DFT results

GGA-PBEsol gives Nb₂GaB (space group P6₃/mmc) a conventional cell volume of 118.6 Å³, a number of atoms in the cell of 8 and a volume per atom of 14.82 Å³. r²SCAN gives HgBiOSe (space group C2) a cell volume of 362.4 Å³ and a number of formula units Z of 4.